DFT results

tetragonal Rb2NaNiF6 (space group I4/mmm, tetragonal), bands: r2scan
functional: r²SCAN
width W of the frontier d bands: 2.45 eV
strongest hopping in the frontier d bands: 0.029 eV
spread of the frontier d orbitals' levels: 2.24 eV

monoclinic Sr2Cu(PO4)2 (space group C2/m, monoclinic)
functional: PBEsol
width W of the frontier d bands: 0.65 eV
strongest hopping in the frontier d bands: 0.137 eV
spread of the frontier d orbitals' levels: 0.00 eV